First-principles data

| crystal | symmetry | functional | remark | result |
|---|---|---|---|---|
| Ba1 O7 W2 | P21/c | DFT (r2SCAN) | - | conventional cell volume 572.4 Å³; number of formula units Z 4; volume per atom 14.31 Å³ |
| ordered Mg0.4Cd0.2Hg0.4Te | F222 | PET-OMAD-S (machine-learned potential) | - | conventional cell volume (40 atoms) 1361 Å³ |
| O8 Sn1 Ti3 | C2/m | PET-OMat-S (machine-learned potential) | - | conventional cell volume 268.4 Å³; number of formula units Z 2 |
| Co2 Mo1 Zn1 | P4/mmm | DFT (r2SCAN) | - | conventional cell volume 50.44 Å³; number of atoms in the cell 4 |
| Tm2Si2O7 | C2/m | DFT (r2SCAN) | not the ground state | conventional cell volume (22 atoms) 280.4 Å³ |
| Hf1 O6 Sr2 Ti1 | P4/m | MACE-MPA-0 (machine-learned potential) | - | conventional cell volume 131.0 Å³; number of formula units Z 1; volume per atom 13.10 Å³ |
| Ca2 Cd1 Ge3 Pt4 | P-4m2 | revTPSS | - | conventional cell volume (Z = 1) 191.3 Å³ |
| Lu1 Rh2 Y1 | Amm2 | DFT (r2SCAN) | - | conventional cell volume (Z = 2) 162.6 Å³ |
| hafnium silicate | Cmmm | MACE-MPA-0 (machine-learned potential) | - | conventional cell volume 122.3 Å³; number of atoms in the cell 12 |
| C1 La2 Sn1 Sr1 | P4/mmm | DFT (r2SCAN) | - | conventional cell volume (5 atoms) 145.0 Å³ |
| Al2 Mg1 N4 Sn1 | Pc | r2SCAN+rVV10 | - | conventional cell volume 191.0 Å³; number of atoms in the cell 16 |
| Au2 Mg1 Pb1 Sn2 | R3m | DFT-LDA | - | conventional cell volume (hexagonal axes, Z = 3) 430.2 Å³; volume per atom 23.90 Å³ |
| Co2 Ni6 Pd1 | C2/m | hybrid DFT (HSE06) | doubtful: the cell isn't fully relaxed | conventional cell volume 214.4 Å³; number of formula units Z 2 |
| ordered Hf0.6Zr0.4S1.8Se0.2 | Cm | rVV10 | - | conventional cell volume (30 atoms) 696.4 Å³ |
| Al8 Ba3 Sr1 | Pmm2 | DFT (r2SCAN) | - | conventional cell volume 321.4 Å³; number of formula units Z 1 |
| HfTa | P4/mmm | PET-OMat-S (machine-learned potential) | doubtful: it relaxed to a cell whose proportions differ from the given one's by over 8% | conventional cell volume 40.98 Å³; number of formula units Z 1 |